Calculated properties

SrIn in Fdd2, holes by r2SCAN + spin-orbit coupling (remark: The undoped crystal's own electrons and holes change the coefficient by 10 μV/K or more up to 10²⁰ per cm³ at 300 K, up to 10²¹ at 600 K and up to 10²¹ at 900 K, and the second set's often at heavier doping and lower temperature too. Those values, of which some even have their sign reversed, hang on the overlap, and on giving electrons and holes the same relaxation time. r2SCAN can close a real gap. HSE06 gives these bands no gap) → Seebeck coefficient at 300 K (doping 1e+18 per cm³) -39 μV/K, Seebeck coefficient at 300 K (doping 1e+19 per cm³) -38 μV/K, Seebeck coefficient at 300 K (doping 1e+20 per cm³) -29 μV/K, Seebeck coefficient at 300 K (doping 1e+21 per cm³) 49 μV/K
Ba3C3N3Rh in P6_3/m, hexagonal, mobile electrons by HSE06 + spin-orbit coupling → Seebeck coefficient at 300 K (doping 1e+18 per cm³) -461 μV/K, Seebeck coefficient at 300 K (doping 1e+19 per cm³) -267 μV/K, Seebeck coefficient at 300 K (doping 1e+20 per cm³) -102 μV/K, Seebeck coefficient at 300 K (doping 1e+21 per cm³) -19 μV/K
B13C2Li in Imma, orthorhombic, mobile electrons by HSE06 + spin-orbit coupling → Seebeck coefficient at 300 K (doping 1e+18 per cm³) -558 μV/K, Seebeck coefficient at 300 K (doping 1e+19 per cm³) -361 μV/K, Seebeck coefficient at 300 K (doping 1e+20 per cm³) -176 μV/K, Seebeck coefficient at 300 K (doping 1e+21 per cm³) -55 μV/K
LaO2Y in R-3m, rhombohedral, positive charge carriers (holes) by r2SCAN + spin-orbit coupling (remark: The undoped crystal's own electrons and holes change the coefficient by 10 μV/K or more up to 10²⁰ per cm³ at 300 K, up to 10²¹ at 600 K and up to 10²¹ at 900 K, and the second set's often at heavier doping and lower temperature too. Those values, of which some even have their sign reversed, hang on the overlap, and on giving electrons and holes the same relaxation time. r2SCAN can close a real gap. HSE06 gives these bands no gap) → Seebeck coefficient at 300 K (doping 1e+18 per cm³) -13 μV/K, Seebeck coefficient at 300 K (doping 1e+19 per cm³) -12 μV/K, Seebeck coefficient at 300 K (doping 1e+20 per cm³) -2 μV/K, Seebeck coefficient at 300 K (doping 1e+21 per cm³) 40 μV/K
O5Sc2Ti in Cmc2_1, orthorhombic, positive charge carriers (holes) by HSE06 + spin-orbit coupling → Seebeck coefficient at 300 K (doping 1e+18 per cm³) 605 μV/K, Seebeck coefficient at 300 K (doping 1e+19 per cm³) 408 μV/K, Seebeck coefficient at 300 K (doping 1e+20 per cm³) 222 μV/K, Seebeck coefficient at 300 K (doping 1e+21 per cm³) 86 μV/K
CdMg2Se5Zn2 in Imm2, orthorhombic, mobile electrons by r2SCAN + spin-orbit coupling → Seebeck coefficient at 300 K (doping 1e+18 per cm³) -265 μV/K, Seebeck coefficient at 300 K (doping 1e+19 per cm³) -101 μV/K, Seebeck coefficient at 300 K (doping 1e+20 per cm³) -27 μV/K
CaYCuTe2Se in Cmcm, holes by HSE06 + spin-orbit coupling → Seebeck coefficient at 300 K (doping 1e+18 per cm³) 362 μV/K, Seebeck coefficient at 300 K (doping 1e+19 per cm³) 177 μV/K, Seebeck coefficient at 300 K (doping 1e+20 per cm³) 75 μV/K, Seebeck coefficient at 300 K (doping 1e+21 per cm³) 28 μV/K
Ga2SrTe4 in Cccm, orthorhombic, mobile electrons by HSE06 + spin-orbit coupling → Seebeck coefficient at 300 K (doping 1e+18 per cm³) -309 μV/K, Seebeck coefficient at 300 K (doping 1e+19 per cm³) -132 μV/K, Seebeck coefficient at 300 K (doping 1e+20 per cm³) -34 μV/K
K2O2 in Cmce, electrons by r2SCAN + spin-orbit coupling → Seebeck coefficient at 300 K (doping 1e+18 per cm³) -571 μV/K, Seebeck coefficient at 300 K (doping 1e+19 per cm³) -374 μV/K, Seebeck coefficient at 300 K (doping 1e+20 per cm³) -188 μV/K, Seebeck coefficient at 300 K (doping 1e+21 per cm³) -57 μV/K
BLa6N3O6 in Cmcm, orthorhombic, positive charge carriers (holes) by r2SCAN + spin-orbit coupling (remark: The undoped crystal's own electrons and holes change the coefficient by 10 μV/K or more up to 10¹⁸ per cm³ at 900 K, and the second set's often at heavier doping and lower temperature too. Those values hang on the gap, and on giving electrons and holes the same relaxation time. r2SCAN usually makes a gap too narrow. HSE06 gives these bands a gap of 2.02 eV) → Seebeck coefficient at 300 K (doping 1e+18 per cm³) 676 μV/K, Seebeck coefficient at 300 K (doping 1e+19 per cm³) 478 μV/K, Seebeck coefficient at 300 K (doping 1e+20 per cm³) 280 μV/K, Seebeck coefficient at 300 K (doping 1e+21 per cm³) 74 μV/K
LiO2Ta in P6_3/mmc, hexagonal, positive charge carriers (holes) by HSE06 + spin-orbit coupling → Seebeck coefficient at 300 K (doping 1e+18 per cm³) 448 μV/K, Seebeck coefficient at 300 K (doping 1e+19 per cm³) 254 μV/K, Seebeck coefficient at 300 K (doping 1e+20 per cm³) 97 μV/K, Seebeck coefficient at 300 K (doping 1e+21 per cm³) 31 μV/K
CaGaO5Sb in C2/c, monoclinic, positive charge carriers (holes) by r2SCAN + spin-orbit coupling → Seebeck coefficient at 300 K (doping 1e+18 per cm³) 668 μV/K, Seebeck coefficient at 300 K (doping 1e+19 per cm³) 470 μV/K, Seebeck coefficient at 300 K (doping 1e+20 per cm³) 277 μV/K, Seebeck coefficient at 300 K (doping 1e+21 per cm³) 120 μV/K
HMgNa3O8P2 in P-1, triclinic, mobile electrons by HSE06 + spin-orbit coupling → Seebeck coefficient at 300 K (doping 1e+18 per cm³) -400 μV/K, Seebeck coefficient at 300 K (doping 1e+19 per cm³) -210 μV/K, Seebeck coefficient at 300 K (doping 1e+20 per cm³) -67 μV/K
AgCaO9P3 in P-1, triclinic, positive charge carriers (holes) by r2SCAN + spin-orbit coupling (remark: The holes are so heavy that they may hop rather than move in bands, which the calculation assumes) → Seebeck coefficient at 300 K (doping 1e+18 per cm³) 713 μV/K, Seebeck coefficient at 300 K (doping 1e+19 per cm³) 515 μV/K, Seebeck coefficient at 300 K (doping 1e+20 per cm³) 317 μV/K, Seebeck coefficient at 300 K (doping 1e+21 per cm³) 118 μV/K
GeO5Sc2 in C2/c, monoclinic, positive charge carriers (holes) by HSE06 + spin-orbit coupling → Seebeck coefficient at 300 K (doping 1e+18 per cm³) 665 μV/K, Seebeck coefficient at 300 K (doping 1e+19 per cm³) 466 μV/K, Seebeck coefficient at 300 K (doping 1e+20 per cm³) 267 μV/K
Ba3WO6 (tribarium tungstate) in R-3, rhombohedral, mobile electrons by r2SCAN + spin-orbit coupling → Seebeck coefficient at 300 K (doping 1e+18 per cm³) -608 μV/K, Seebeck coefficient at 300 K (doping 1e+19 per cm³) -410 μV/K, Seebeck coefficient at 300 K (doping 1e+20 per cm³) -219 μV/K, Seebeck coefficient at 300 K (doping 1e+21 per cm³) -59 μV/K
AlSe (aluminium monoselenide) in P6_3/mmc, hexagonal, positive charge carriers (holes) by HSE06 + spin-orbit coupling → Seebeck coefficient at 300 K (doping 1e+18 per cm³) 514 μV/K, Seebeck coefficient at 300 K (doping 1e+19 per cm³) 317 μV/K, Seebeck coefficient at 300 K (doping 1e+20 per cm³) 134 μV/K
ordered BaTe0.2S0.8 in C2/m, monoclinic, mobile electrons by HSE06 + spin-orbit coupling → Seebeck coefficient at 300 K (doping 1e+18 per cm³) -498 μV/K, Seebeck coefficient at 300 K (doping 1e+19 per cm³) -303 μV/K, Seebeck coefficient at 300 K (doping 1e+20 per cm³) -127 μV/K, Seebeck coefficient at 300 K (doping 1e+21 per cm³) -31 μV/K
SrHfSiO5 in C2/c, holes by HSE06 + spin-orbit coupling → Seebeck coefficient at 300 K (doping 1e+18 per cm³) 720 μV/K, Seebeck coefficient at 300 K (doping 1e+19 per cm³) 521 μV/K, Seebeck coefficient at 300 K (doping 1e+20 per cm³) 322 μV/K, Seebeck coefficient at 300 K (doping 1e+21 per cm³) 117 μV/K
YAg3P2S8 in C2/c, holes by r2SCAN + spin-orbit coupling → Seebeck coefficient at 300 K (doping 1e+18 per cm³) 687 μV/K, Seebeck coefficient at 300 K (doping 1e+19 per cm³) 489 μV/K, Seebeck coefficient at 300 K (doping 1e+20 per cm³) 290 μV/K, Seebeck coefficient at 300 K (doping 1e+21 per cm³) 92 μV/K
O6Rh2Te in P4_2/mnm, tetragonal, positive charge carriers (holes) by HSE06 + spin-orbit coupling → Seebeck coefficient at 300 K (doping 1e+18 per cm³) 732 μV/K, Seebeck coefficient at 300 K (doping 1e+19 per cm³) 533 μV/K, Seebeck coefficient at 300 K (doping 1e+20 per cm³) 336 μV/K, Seebeck coefficient at 300 K (doping 1e+21 per cm³) 142 μV/K
GaPPd5 in P4/mmm, tetragonal, mobile electrons by r2SCAN + spin-orbit coupling (remark: The undoped crystal's own electrons and holes change the coefficient by 10 μV/K or more up to 10²¹ per cm³ at 300 K, up to 10²¹ at 600 K and up to 10²¹ at 900 K, and the second set's often at heavier doping and lower temperature too. Those values hang on the overlap, and on giving electrons and holes the same relaxation time. r2SCAN can close a real gap) → Seebeck coefficient at 300 K (doping 1e+18 per cm³) -2 μV/K, Seebeck coefficient at 300 K (doping 1e+19 per cm³) -2 μV/K, Seebeck coefficient at 300 K (doping 1e+20 per cm³) -3 μV/K, Seebeck coefficient at 300 K (doping 1e+21 per cm³) -4 μV/K
aluminate sodalite Al6Ca4O12Te, positive charge carriers (holes) by r2SCAN + spin-orbit coupling (remark: The holes are so heavy that they may hop rather than move in bands, which the calculation assumes) → Seebeck coefficient at 300 K (doping 1e+18 per cm³) 775 μV/K, Seebeck coefficient at 300 K (doping 1e+19 per cm³) 577 μV/K, Seebeck coefficient at 300 K (doping 1e+20 per cm³) 378 μV/K, Seebeck coefficient at 300 K (doping 1e+21 per cm³) 173 μV/K
Ag2Al2SSe3 in C2, monoclinic, positive charge carriers (holes) by HSE06 + spin-orbit coupling → Seebeck coefficient at 300 K (doping 1e+18 per cm³) 583 μV/K, Seebeck coefficient at 300 K (doping 1e+19 per cm³) 389 μV/K, Seebeck coefficient at 300 K (doping 1e+20 per cm³) 226 μV/K, Seebeck coefficient at 300 K (doping 1e+21 per cm³) 110 μV/K
GaInS5Sr2 in Cmc2_1, orthorhombic, positive charge carriers (holes) by r2SCAN + spin-orbit coupling → Seebeck coefficient at 300 K (doping 1e+18 per cm³) 599 μV/K, Seebeck coefficient at 300 K (doping 1e+19 per cm³) 403 μV/K, Seebeck coefficient at 300 K (doping 1e+20 per cm³) 220 μV/K, Seebeck coefficient at 300 K (doping 1e+21 per cm³) 89 μV/K
monoclinic ZrO2 in P21/c, holes by HSE06 + spin-orbit coupling → Seebeck coefficient at 300 K (doping 1e+18 per cm³) 680 μV/K, Seebeck coefficient at 300 K (doping 1e+19 per cm³) 482 μV/K, Seebeck coefficient at 300 K (doping 1e+20 per cm³) 287 μV/K, Seebeck coefficient at 300 K (doping 1e+21 per cm³) 103 μV/K
Mg2O4Zr in C2/m, monoclinic, positive charge carriers (holes) by r2SCAN + spin-orbit coupling → Seebeck coefficient at 300 K (doping 1e+18 per cm³) 576 μV/K, Seebeck coefficient at 300 K (doping 1e+19 per cm³) 379 μV/K, Seebeck coefficient at 300 K (doping 1e+20 per cm³) 195 μV/K, Seebeck coefficient at 300 K (doping 1e+21 per cm³) 91 μV/K
La2O5S2Zr2 in I4/mmm, tetragonal, mobile electrons by HSE06 + spin-orbit coupling → Seebeck coefficient at 300 K (doping 1e+18 per cm³) -473 μV/K, Seebeck coefficient at 300 K (doping 1e+19 per cm³) -275 μV/K, Seebeck coefficient at 300 K (doping 1e+20 per cm³) -88 μV/K, Seebeck coefficient at 300 K (doping 1e+21 per cm³) -32 μV/K
Li2C6H4O8S2·2H2O in P-1, triclinic, mobile electrons by r2SCAN + spin-orbit coupling (remark: The electrons are so heavy that they may hop rather than move in bands, which the calculation assumes) → Seebeck coefficient at 300 K (doping 1e+18 per cm³) -700 μV/K, Seebeck coefficient at 300 K (doping 1e+19 per cm³) -502 μV/K, Seebeck coefficient at 300 K (doping 1e+20 per cm³) -304 μV/K, Seebeck coefficient at 300 K (doping 1e+21 per cm³) -108 μV/K
SrLaI4 in C2/c, electrons by r2SCAN + spin-orbit coupling (remark: The undoped crystal's own electrons and holes change the coefficient by 10 μV/K or more up to 10²⁰ per cm³ at 300 K, up to 10²⁰ at 600 K and up to 10²¹ at 900 K, and the second set's often at heavier doping and lower temperature too. Those values, of which some even have their sign reversed, hang on the overlap, and on giving electrons and holes the same relaxation time. r2SCAN can close a real gap) → Seebeck coefficient at 300 K (doping 1e+20 per cm³) -26 μV/K, Seebeck coefficient at 300 K (doping 1e+21 per cm³) 32 μV/K
AlCu2InSSe3 in P1, triclinic, positive charge carriers (holes) by HSE06 + spin-orbit coupling → Seebeck coefficient at 300 K (doping 1e+18 per cm³) 536 μV/K, Seebeck coefficient at 300 K (doping 1e+19 per cm³) 343 μV/K, Seebeck coefficient at 300 K (doping 1e+20 per cm³) 179 μV/K, Seebeck coefficient at 300 K (doping 1e+21 per cm³) 72 μV/K
Ag2MgSnTe4 in I-42m, electrons by r2SCAN + spin-orbit coupling (remark: The undoped crystal's own electrons and holes change the coefficient by 10 μV/K or more up to 10¹⁸ per cm³ at 600 K and up to 10¹⁹ at 900 K, and the second set's often at heavier doping and lower temperature too. Those values hang on the gap, and on giving electrons and holes the same relaxation time. r2SCAN usually makes a gap too narrow. HSE06 gives these bands a gap of 0.64 eV) → Seebeck coefficient at 300 K (doping 1e+18 per cm³) -198 μV/K, Seebeck coefficient at 300 K (doping 1e+19 per cm³) -110 μV/K, Seebeck coefficient at 300 K (doping 1e+20 per cm³) -74 μV/K, Seebeck coefficient at 300 K (doping 1e+21 per cm³) -28 μV/K